{"formula": "intermetallic CrPt₆Sn", "sg": "P4/mmm", "xc": "BLYP+SOC", "magnetic moment per formula unit [μB]": 2.84}
{"formula": "Ti3NbMn", "sg": "C2/m", "xc": "r2SCAN", "total magnetic moment [μB/formula unit]": 0.00}
{"formula": "K₂V₂Sb₂O₇", "sg": "P-3m1", "xc": "r2SCAN", "magnetic moment per formula unit [μB]": 0.00}
{"formula": "Cu₉O₂(PO₄)₄(OH)₂", "sg": "P-1", "xc": "r2SCAN", "magnetic moment [μB/formula unit]": 0.00}
{"formula": "Ga₅Ge₂Bi", "sg": "Pm", "xc": "r2SCAN", "total magnetic moment [μB/formula unit]": 0.00}
{"formula": "strontium lutetium sulfide SrLuS₂", "sg": "R-3m", "xc": "r2SCAN", "magnetic moment [μB per formula unit]": 0.00}
{"formula": "CsCl-type CoSi", "sg": "Pm-3m", "xc": "PBEsol", "net moment [μB/formula unit]": 0.48}
{"formula": "intermetallic VFe₃", "sg": "Pm-3m", "xc": "r2SCAN", "remark": "doubtful; another spin order may be lower", "magnetic moment [μB per formula unit]": 4.76}
{"formula": "titanium osmium copper telluride Ti₁₆OsCu₅Te₂", "sg": "P1", "xc": "HSE06+D3", "magnetic moment [μB per formula unit]": 0.89}
{"formula": "gamma′-Ni3Al", "sg": "Pm-3m", "xc": "r2SCAN+rVV10", "total magnetic moment [μB/formula unit]": 0.87}
{"formula": "sodium iron ruthenium selenide Na₂FeRuSe₆", "sg": "R-3", "xc": "HSE06", "remark": "doubtful; another spin order may be lower", "magnetic moment per formula unit [μB]": 2.70}
{"formula": "barium ruthenium iridium oxide BaRuIrO₆", "sg": "P312", "xc": "BEEF-vdW", "remark": "other calculations of this phase find no net moment", "magnetic moment per formula unit [μB]": 1.01}